1. AgSc<sub>6</sub>S<sub>4</sub> in Cmcm: DFT (r2SCAN) energy above hull 0.0 meV/atom, cohesive energy 5.14 eV/atom, states at Fermi level 0.54 per eV per atom, unenhanced Sommerfeld coefficient 14.1 mJ/(mol K²), density 4.01 g/cm³
2. Fe<sub>4</sub>CoAl in P4/mmm: DFT (r2SCAN) energy above hull 74 meV/atom, cohesive energy 4.63 eV/atom, states at Fermi level 0.59 per eV per atom, unenhanced Sommerfeld coefficient 8.28 mJ/(mol K²), density 7.21 g/cm³
3. Sc3Cu2Ga7 in R-3m: DFT (r2SCAN) energy above hull 69 meV/atom, cohesive energy 3.76 eV/atom, states at Fermi level 0.31 per eV per atom, unenhanced Sommerfeld coefficient 8.8 mJ/(mol K²), density 6.39 g/cm³
4. CaLa14Sc in P4/mmm: DFT (r2SCAN) energy above hull 14 meV/atom, cohesive energy 3.81 eV/atom, states at Fermi level 1.17 per eV per atom, unenhanced Sommerfeld coefficient 44.0 mJ/(mol K²), density 5.61 g/cm³
5. UNp<sub>5</sub>S<sub>6</sub> in C2/m: DFT (r2SCAN) energy above hull 0.0 meV/atom, cohesive energy 5.77 eV/atom, states at Fermi level 0.53 per eV per atom, unenhanced Sommerfeld coefficient 15.1 mJ/(mol K²), density 9.97 g/cm³, formation energy with spin-orbit coupling -1.942 eV/atom
6. PdPtCuZn in F-43m: DFT (r2SCAN) energy above hull 0.0 meV/atom, cohesive energy 4.22 eV/atom, states at Fermi level 0.17 per eV per atom, unenhanced Sommerfeld coefficient 1.56 mJ/(mol K²), density 13.14 g/cm³, formation energy with spin-orbit coupling -0.415 eV/atom
7. Pd<sub>2</sub>HfIn in P4/mmm: DFT (r2SCAN) energy above hull 60 meV/atom, cohesive energy 4.91 eV/atom, states at Fermi level 0.48 per eV per atom, unenhanced Sommerfeld coefficient 4.56 mJ/(mol K²), density 11.61 g/cm³, formation energy with spin-orbit coupling -0.673 eV/atom
8. Pd<sub>8</sub>Bi in I4/mmm: DFT (r2SCAN) energy above hull 4 meV/atom, cohesive energy 4.03 eV/atom, states at Fermi level 1.02 per eV per atom, unenhanced Sommerfeld coefficient 21.60 mJ/(mol K²), density 12.35 g/cm³, formation energy with spin-orbit coupling -0.103 eV/atom
9. Sr<sub>4</sub>Pt<sub>3</sub>Ga in Pmm2: DFT (r2SCAN) energy above hull 45 meV/atom, cohesive energy 4.20 eV/atom, states at Fermi level 0.36 per eV per atom, unenhanced Sommerfeld coefficient 6.72 mJ/(mol K²), density 7.52 g/cm³, formation energy with spin-orbit coupling -0.773 eV/atom
10. V<sub>3</sub>Ni<sub>6</sub>Ga in P2<sub>1</sub>/m: DFT (r2SCAN) energy above hull 41 meV/atom, cohesive energy 4.70 eV/atom, states at Fermi level 0.79 per eV per atom, unenhanced Sommerfeld coefficient 18.6 mJ/(mol K²), density 8.35 g/cm³
11. LaCoGe<sub>2</sub> in Cmcm: DFT (r2SCAN) energy above hull 0.0 meV/atom, cohesive energy 4.76 eV/atom, states at Fermi level 0.34 per eV per atom, unenhanced Sommerfeld coefficient 3.16 mJ/(mol K²), density 7.34 g/cm³
12. ZnGa<sub>3</sub>ON<sub>3</sub> in P1: DFT (r2SCAN) energy above hull 82 meV/atom, cohesive energy 4.22 eV/atom, states at Fermi level 0.005 per eV per atom, unenhanced Sommerfeld coefficient 0.096 mJ/(mol K²), density 5.95 g/cm³
13. HfRhP in P2<sub>1</sub>/m: DFT (r2SCAN) energy above hull 16 meV/atom, cohesive energy 6.37 eV/atom, states at Fermi level 0.25 per eV per atom, unenhanced Sommerfeld coefficient 1.77 mJ/(mol K²), density 11.54 g/cm³, formation energy with spin-orbit coupling -1.300 eV/atom
14. CoAl2 in P4/mmm: DFT (r2SCAN) energy above hull 79 meV/atom, cohesive energy 4.33 eV/atom, states at Fermi level 0.45 per eV per atom, unenhanced Sommerfeld coefficient 3.15 mJ/(mol K²), density 4.27 g/cm³
15. TlNiPtO<sub>4</sub> in Imma: r2SCAN+U energy above hull 126 meV/atom, states at Fermi level 0.24 per eV per atom, unenhanced Sommerfeld coefficient 3.92 mJ/(mol K²), density 9.57 g/cm³, formation energy with spin-orbit coupling -0.870 eV/atom
16. Tl<sub>3</sub>Pb<sub>2</sub>PuTe<sub>6</sub> in C2/m: r2SCAN+rVV10 energy above hull 47 meV/atom, cohesive energy 3.23 eV/atom, states at Fermi level 0.57 per eV per atom, unenhanced Sommerfeld coefficient 16.2 mJ/(mol K²), density 8.19 g/cm³, formation energy with spin-orbit coupling -0.519 eV/atom
17. Y<sub>2</sub>CoRu<sub>3</sub> in R-3m: DFT (r2SCAN) energy above hull 12 meV/atom, cohesive energy 5.57 eV/atom, states at Fermi level 0.66 per eV per atom, unenhanced Sommerfeld coefficient 9.42 mJ/(mol K²), density 8.72 g/cm³
18. LuCo<sub>3</sub>B<sub>2</sub> in P6/mmm: DFT (r2SCAN) energy above hull 7 meV/atom, cohesive energy 5.59 eV/atom, states at Fermi level 0.35 per eV per atom, unenhanced Sommerfeld coefficient 4.92 mJ/(mol K²), density 9.89 g/cm³ [experimental value: Sommerfeld coefficient 12.42 mJ/(mol K²) (specific heat)]
19. ordered RuTe<sub>0.5</sub>Se<sub>1.5</sub> in Pm: r2SCAN+rVV10 energy above hull 142 meV/atom, cohesive energy 4.37 eV/atom, states at Fermi level 0.15 per eV per atom, unenhanced Sommerfeld coefficient 1.08 mJ/(mol K²), density 7.46 g/cm³, formation energy with spin-orbit coupling -0.372 eV/atom
20. LaPdAg<sub>2</sub> in Cmcm: DFT (r2SCAN) energy above hull 8 meV/atom, cohesive energy 3.91 eV/atom, states at Fermi level 0.39 per eV per atom, unenhanced Sommerfeld coefficient 3.68 mJ/(mol K²), density 8.87 g/cm³
21. YPd<sub>2</sub>Ga<sub>5</sub> in Immm: DFT (r2SCAN) energy above hull 67 meV/atom, cohesive energy 3.89 eV/atom, states at Fermi level 0.28 per eV per atom, unenhanced Sommerfeld coefficient 5.36 mJ/(mol K²), density 7.66 g/cm³
22. CeIr<sub>3</sub>Si<sub>2</sub> in Imma: DFT (r2SCAN) energy above hull 27 meV/atom, cohesive energy 6.80 eV/atom, states at Fermi level 0.53 per eV per atom, unenhanced Sommerfeld coefficient 7.50 mJ/(mol K²), density 13.06 g/cm³, formation energy with spin-orbit coupling -1.001 eV/atom
23. TaNiAu in C2/m: DFT (r2SCAN) energy above hull 34 meV/atom, cohesive energy 5.53 eV/atom, states at Fermi level 0.57 per eV per atom, unenhanced Sommerfeld coefficient 4.02 mJ/(mol K²), density 16.07 g/cm³, formation energy with spin-orbit coupling -0.206 eV/atom
24. Fe<sub>7</sub>Ni<sub>5</sub> in Cmmm: DFT (r2SCAN) energy above hull 55 meV/atom, cohesive energy 4.70 eV/atom, states at Fermi level 0.69 per eV per atom, unenhanced Sommerfeld coefficient 19.6 mJ/(mol K²), density 8.29 g/cm³
25. CaAg<sub>2</sub>Bi<sub>2</sub> in Cmcm: r2SCAN+rVV10 energy above hull 51 meV/atom, cohesive energy 3.07 eV/atom, states at Fermi level 0.45 per eV per atom, unenhanced Sommerfeld coefficient 5.35 mJ/(mol K²), density 8.98 g/cm³, formation energy with spin-orbit coupling -0.340 eV/atom
26. CuNiSnS<sub>4</sub> in Imma: DFT (r2SCAN) energy above hull 26 meV/atom, cohesive energy 3.83 eV/atom, states at Fermi level 0.28 per eV per atom, unenhanced Sommerfeld coefficient 4.62 mJ/(mol K²), density 4.80 g/cm³, formation energy with spin-orbit coupling -0.452 eV/atom
27. Ce<sub>5</sub>ThN<sub>6</sub> in C2/m: DFT (r2SCAN) energy above hull 1 meV/atom, cohesive energy 6.26 eV/atom, states at Fermi level 0.82 per eV per atom, unenhanced Sommerfeld coefficient 23.3 mJ/(mol K²), density 8.44 g/cm³, formation energy with spin-orbit coupling -1.719 eV/atom
28. La2AsSe in I41/amd: r2SCAN+rVV10 energy above hull 0.0 meV/atom, cohesive energy 5.66 eV/atom, states at Fermi level 0.38 per eV per atom, unenhanced Sommerfeld coefficient 3.56 mJ/(mol K²), density 6.23 g/cm³
29. Sc<sub>3</sub>Ni<sub>2</sub> in R-3: DFT (r2SCAN) energy above hull 36 meV/atom, cohesive energy 4.63 eV/atom, states at Fermi level 1.22 per eV per atom, unenhanced Sommerfeld coefficient 14.40 mJ/(mol K²), density 4.65 g/cm³
30. Ti<sub>6</sub>Ir<sub>5</sub>Pt in C2/m: DFT (r2SCAN) energy above hull 23 meV/atom, cohesive energy 6.73 eV/atom, states at Fermi level 0.58 per eV per atom, unenhanced Sommerfeld coefficient 16.4 mJ/(mol K²), density 13.36 g/cm³, formation energy with spin-orbit coupling -0.935 eV/atom
31. SrIn(PO<sub>4</sub>)<sub>2</sub> in C2/m: DFT (r2SCAN) energy above hull 101 meV/atom, cohesive energy 5.22 eV/atom, states at Fermi level 0.42 per eV per atom, unenhanced Sommerfeld coefficient 12.0 mJ/(mol K²), density 3.94 g/cm³
32. HfCo<sub>3</sub>Si<sub>2</sub> in P6/mmm: DFT (r2SCAN) energy above hull 42 meV/atom, cohesive energy 5.54 eV/atom, states at Fermi level 0.42 per eV per atom, unenhanced Sommerfeld coefficient 5.94 mJ/(mol K²), density 9.18 g/cm³, formation energy with spin-orbit coupling -0.564 eV/atom